Simulation summary

## NiLuBC in P4/nmm
r2SCAN+rVV10 results
elastic shear modulus: 108 GPa
Young's modulus of elasticity: 271 GPa

## AlRhF6 (aluminum rhodium fluoride) in R-3
DFT-r2SCAN results
average second-order on-site IFC of Al atoms: 357 N/m
average second-order on-site IFC of Rh atoms: 590 N/m
average second-order on-site IFC of F atoms: 180 N/m

## CdSiN2 in I-42d, (001) plane strained biaxially by +1.2%
PET-MAD-S 1.6+D3(BJ) (machine-learned potential) results
remark: without LO-TO splitting
maximum zone-center phonon frequency (no LO-TO splitting): 919 cm⁻¹

## Mg3Fe2O5 in P-1
r2SCAN+U results
dE_g/dP: 29.7 meV/GPa
computed bandgap volume deformation potential αV: -5.05 eV
computed change in the smallest direct energy gap per unit volumetric strain: -5.11 eV
volume scaling exponent of the magnetic moment: 0.05
bulk modulus (K): 170 GPa
measured: Mg0.6Fe0.4O (alloy, magnesiowustite): bulk modulus 157 GPa (powder, isothermal, static compression)

## La-Ru-Ga compound LaRuGa4 in Pmma
DFT-r2SCAN results
avg. Bader charge (La): 1.41 e
avg. Bader charge (Ru): -1.01 e
avg. Bader charge (Ga): -0.10 e

## ordered Mg0.25Cd0.75Se in P-43m, interstitial Se, growth conditions most conducive to defect formation
r2SCAN+rVV10 with HSE06 band edges results
defect formation energy at mid-gap: 1.61 eV

## WNiSrBaO6 in F-43m
r2SCAN+U results
energy above the ground-state hull: 11 meV per atom
mass per unit volume: 7.32 g/cm^3

## CuPN2 in I-42d
DFT-r2SCAN results
heat of formation: -0.27 eV atom⁻¹

## Mn3Ni in Pmmn
DFT-r2SCAN results
computed Eg: 0.00 eV

## minium (Pb3O4), free carriers (electrons)
r2SCAN+SOC results
S at carrier concentration 1e+18 cm⁻³ and T = 300 K: -373 μV K⁻¹
S at carrier concentration 1e+19 cm⁻³ and T = 300 K: -186 μV K⁻¹
S at carrier concentration 1e+20 cm⁻³ and T = 300 K: -57 μV K⁻¹

## Li4Rb4TeSe3 in I4mm
M08-HX results
computed Eg: 4.75 eV

## ordered Ga1.75Al0.25O3 in P-1, Al-site Mg
DFT-HSE06 results
remark: further charges may be stable
acceptor ionization energy (0/-1): 0.69 eV
(0/-1) thermodynamic transition level below the conduction band edge: 3.69 eV

## YCuSi (yttrium copper silicide) in P6_3/mmc
DFT-r2SCAN results
Y root mean square displacement (1D RMSD) at 298 K: 0.078 Å
Cu root mean square displacement (1D RMSD) at 298 K: 0.088 Å
Si root mean square displacement (1D RMSD) at 298 K: 0.080 Å

## CdBa2Te2F2 in P-4m2
DFT-r2SCAN results
conduction-band effective mass: 0.29 m0

## FeNiSi in P63/mmc
DFT-r2SCAN results
computed Eg: 0.00 eV

## TiSn3O8 (titanium tin oxide) in Immm, interstitial H
r2SCAN with HSE06 band edges results
remark: further charges may be stable
number of unpaired electrons (q = +1): 0.00
number of unpaired electrons (q = 0): 1

## Ba2IrPt3Ge4 in P-4m2
DFT-r2SCAN results
plasma energy: 3.75 eV
RMS Fermi velocity: 4.86 ×10⁵ m/s
product of electrical resistivity ρ and carrier mean free path λ: 18.0 ×10⁻¹⁶ Ω m²
lowest plasma frequency ωp: 1.55 eV
ωp,max: 4.46 eV
ρ × λ (best axis): 12.8 ×10⁻¹⁶ Ω m²

## ZrSeTe in P21/m
rev-vdW-DF2 results
heat of formation: -1.12 eV atom⁻¹

## Sr2CaLaS4 (strontium calcium lanthanum sulfide) in P2/m
r2SCAN+rVV10 results
shortest Ca–S distance: 2.89 Å
shortest La–S distance: 2.92 Å
shortest Sr–S distance: 2.96 Å

## Ca3PdSi3 (calcium palladium silicide) in Cmcm
DFT-r2SCAN results
CIELAB lightness L*: 76
a*: -1
b* value: 3
CIE 1976 a,b chroma: 4

## Zr-Fe-Zn compound Zr8Fe2Zn in C2/m
DFT-r2SCAN results
remark: metallic, and in good metals electrons carry most of the heat
bulk-to-shear modulus ratio: 2.75
vl: 4.46 km/s
shear wave velocity: 2.21 km/s
mean sound velocity vm: 2.48 km/s
Debye temperature: 272 K
minimum phonon thermal conductivity: 0.67 W/(m·K)

## C-type Y2O3, missing Y atom next to Y-site Ge
DFT-HSE06 results
remark: Ge_Y–v_Y(-4) may not be converged
E_bind (energy cost of separating the pair) for (Ge_Y-V_Y)⁻⁴ formed from Ge_Y⁻¹ + V_Y⁻³: -0.49 eV

## Nb-Ir-Al compound NbIr6Al5 in Immm
DFT-r2SCAN results
N_4d(EF) of Nb in states/(eV·Nb atom): 0.42
N_5d(EF) of Ir in states/(eV·Ir atom): 0.24
N_3p(EF) of Al in states/(eV·Al atom): 0.097

## Sr-Ca-La-In compound SrCaLa2In4 in R-3m
DFT-r2SCAN results
Re εr at 633 nm wavelength: -7.6
optical dielectric constant (imaginary part, 633 nm): 29

## MgGa2SnN4 (magnesium gallium tin nitride) in Pmn2_1
DFT-HSE06 results
computed Eg: 2.61 eV

## Ta4Pt in R-3m
DFT-PBEsol results
remark: without LO-TO splitting
maximum zone-center phonon frequency (no LO-TO splitting): 187 cm⁻¹

## CaGe2O5 in P-1, neutral missing Ge atom, 2i, frac. coords. 0.31 0.68 0.74, μ_Ge at the Ge-rich limit
DFT-r2SCAN results
ΔM_tot: 0.0 Bohr magnetons

## Fe4Ni3Si (iron nickel silicide) in Immm
DFT-r2SCAN results
cell volume per atom: 11.3 Å³ per atom

## SrNi2P2 (strontium nickel phosphide) in P4/nmm
DFT-r2SCAN results
interband contribution to ε2 at 3 eV: 6.0
interband contribution to ε2 at 5 eV: 8.9

## CaLaPt2Ga2 in P-3m1
DFT-r2SCAN results
elastic shear modulus: 21.3 GPa
Young's modulus of elasticity: 58.4 GPa
Poisson's ratio σ: 0.37
mass per unit volume: 9.02 g/cm^3
bulk modulus (K): 58.4 GPa
universal elastic anisotropy index: 1.4

## SiTe in C2
r2SCAN+rVV10 results
3p orbital population per Si atom (occupied states): 2.6
5s orbital population per Te atom (occupied states): 1.8
occupied Te 5s band center relative to the valence band maximum: -11.23 eV
5p orbital population per Te atom (occupied states): 4.2
occupied Te 5p band center relative to the valence band maximum: -2.89 eV

## Mg2SnCdSe4 in C2/m
DFT-r2SCAN results
cell volume per atom: 22.9 Å³ per atom